Computed values

Task: estimate the r2SCAN result for CsLa(CN2)2 [No. 5].
Answer: magnetic moment 0.00 μB per formula unit

Q: What does r2SCAN+D4 give for CH3PCl3 [No. 1]?
A: The net magnetic moment is 0.00 μB per formula unit.

Q: What does PBEsol give for Zr4MoC5 [No. 166]?
A: The magnetic moment is 0.00 μB per formula unit.

Task: estimate the HSE12s result for Co3Pd2Ge3 [P3m1] (remark: another spin order may be lower).
Answer: total spin moment 6.51 μB/formula unit

Task: estimate the r2SCAN+rVV10 result for Ba3Ir2O9 [No. 166].
Answer: total spin moment per formula unit 0.00 μB

Q: What does OFR2 give for TiOF [No. 92]?
A: The total spin moment is 1.00 μB per formula unit.

Task: estimate the r2SCAN+SOC result for ZrRuMnAl [No. 216] (remark: another spin order may be lower).
Answer: magnetic moment per formula unit 3.63 μB

Task: estimate the r2SCAN result for Zr2MnB2 [No. 127].
Answer: magnetic moment 0.00 μB/formula unit